Calculations on the (01-12) surface of gray As in R-3m (ending in As over As) with r2SCAN+rVV10 yield an outward relaxation of surface As atoms relative to the slab center of -0.30 angstrom.
Calculations on the Sc4SbTe3 (101) surface in I4/mmm, No. 139 (terminated by half a plane of ScTe, with ScTe and ScSb beneath) with r2SCAN+rVV10 yield an outward relaxation of surface Sc atoms relative to the slab center of -0.40 angstrom and an outward relaxation of surface Te atoms relative to the slab center of 0.17 angstrom.
With r2SCAN+rVV10, we obtain for the (10-14) surface of RbCeTe2 in R-3m (ending in Te over RbCe) an outward relaxation of surface Te atoms relative to the slab center of 0.03 angstrom.
Calculations on the Ba6Ga5N (10-14) surface in R-3c, No. 167 (Ba-terminated, with Ba and 2 Ga beneath) with r2SCAN yield an outward relaxation of surface Ba atoms relative to the slab center of -0.10 angstrom.
Calculations on the (103) surface of La3AgZn2 in P4/mmm (ending in La3AgZn2 over La3AgZn2) with r2SCAN yield an outward relaxation of surface La atoms relative to the slab center of -0.05 angstrom, an outward relaxation of surface Zn atoms relative to the slab center of -0.12 angstrom and an outward relaxation of surface Ag atoms relative to the slab center of -0.20 angstrom.
Calculations on the (110) surface of TlSnPS4 in Pna21 (ending in Tl over S) with r2SCAN+rVV10 yield an outward relaxation of surface Tl atoms relative to the slab center of -0.17 angstrom.
Calculations on the Hf5N2 (100) surface in C2/c, No. 15 (terminated by half a plane of Hf, with Hf and N beneath) with r2SCAN yield an outward relaxation of surface Hf atoms relative to the slab center of -0.25 angstrom.
Calculations on the Sr2Ag2NiO2Se2 (001) surface in I4/mmm, No. 139 (terminated by half a plane of Ag, with Se beneath) with r2SCAN yield an outward relaxation of surface Ag atoms relative to the slab center of -0.72 angstrom.
With r2SCAN+rVV10, we obtain for the Ba3AlAs3 (100) surface in Cmce, No. 64 (terminated by 2 Ba, with 2 As beneath) an outward relaxation of surface Ba atoms relative to the slab center of -0.04 angstrom.
Calculations on the Ni5O6 (110) surface in C2/m, No. 12 (O-terminated, with Ni beneath) with r2SCAN yield an outward relaxation of surface O atoms relative to the slab center of -0.18 angstrom.
Calculations on the (100) surface of orthorhombic YFeO3 in Pnma (ending in 2 O over Y) with r2SCAN+U yield an outward relaxation of surface O atoms relative to the slab center of -0.25 angstrom.
Calculations on the TiPd2 (101) surface in I4/mmm, No. 139 (Pd-terminated, with Ti beneath) with r2SCAN yield an outward relaxation of surface Pd atoms relative to the slab center of -0.04 angstrom.
Calculations on the Co3Ga4 (01-12) surface in R-3m, No. 166 (terminated by half a plane of Co, with 2 Ga beneath) with r2SCAN yield an outward relaxation of surface Co atoms relative to the slab center of -0.28 angstrom.
Calculations on the (001) surface of K2PbO2 in P-1 (ending in K over Pb) with r2SCAN yield an outward relaxation of surface K atoms relative to the slab center of -0.27 angstrom.
With r2SCAN, we obtain for the TlF3 (031) surface in Pnma, No. 62 (terminated by 0.5 F (out of 2 F), with half a plane of F, 0.5 F (out of 2 F), half a plane of Tl, half a plane of Tl, 1.5 F (out of 2 F), half a plane of F, F, 1.5 F (out of 2 F) and Tl beneath) an outward relaxation of surface F atoms relative to the slab center of -0.09 angstrom.
Calculations on the FeNiAl2 (001) surface in P4/mmm, No. 123 (terminated by half a plane of Al, with FeNi beneath) with r2SCAN yield an outward relaxation of surface Al atoms relative to the slab center of -0.12 angstrom.
With r2SCAN, we obtain for the Y3ScO6 (201) surface in Ia-3, No. 206 (Y-terminated, with YO2 beneath) an outward relaxation of surface Y atoms relative to the slab center of -0.03 angstrom.
With r2SCAN, we obtain for the SrMgGe (100) surface in Pnma, No. 62 (Sr-terminated, with Mg beneath) an outward relaxation of surface Sr atoms relative to the slab center of -0.20 angstrom.
With r2SCAN, we obtain for the FeSn2 (101) surface in I4/mcm, No. 140 (Sn-terminated, with Fe beneath) an outward relaxation of surface Sn atoms relative to the slab center of -0.03 angstrom.
With r2SCAN, we obtain for the CrB-type ThCo (001) surface (ThCo-terminated, with ThCo beneath) an outward relaxation of surface Th atoms relative to the slab center of -0.04 angstrom and an outward relaxation of surface Co atoms relative to the slab center of -0.27 angstrom.
With r2SCAN, we obtain for the Zr5Ga3 (10-11) surface in P6_3/mcm, No. 193 (terminated by half a plane of Zr, with Ga, Zr, ZrGa, Zr, Ga and 2 Zr beneath) an outward relaxation of surface Zr atoms relative to the slab center of -0.45 angstrom.
Calculations on the wurtzite-stannite Ag2HgSnSe4 (010) surface (terminated by 2 Se, with 2 Ag beneath) with r2SCAN+rVV10 yield an outward relaxation of surface Se atoms relative to the slab center of 0.13 angstrom.
Calculations on the (0001) surface of Ag3O in P-31m (ending in half a plane of O over 3 Ag) with r2SCAN yield an outward relaxation of surface O atoms relative to the slab center of -0.29 angstrom.